Simulation summary

DFT (r2SCAN) run on La2Zn3Al6 [P-62m, hexagonal] finished: mean Bader charge on lanthanum atoms = 1.38 e, mean Bader charge on zinc atoms = -1.74 e
DFT (r2SCAN) run on TiNi6Ga [P4/mmm] finished: mean Bader charge on titanium atoms = 1.46 e, mean Bader charge on nickel atoms = -0.32 e, mean Bader charge on gallium atoms = 0.45 e